{"compound": "LaGa2(0001) on AlP(110)", "method": "r2SCAN+rVV10", "shortest distance across [Å]": 2.73, "interface dipole [eV]": -1.92}
{"compound": "Fm-3m Au(110) on Pmn21 Te2SO7(010), fit 2", "method": "r2SCAN+rVV10", "shortest distance across [Å]": 2.56, "interface dipole [eV]": 0.275}
{"compound": "I4/m Ga2Te5(121) on F-43m InP(100)", "method": "r2SCAN+rVV10", "shortest distance across [Å]": 2.33}
{"compound": "NiB(010) on ScAl3N4(010) [wurtzite (11-20)]", "method": "r2SCAN+rVV10", "shortest distance across [Å]": 1.95, "interface dipole [eV]": 1.68}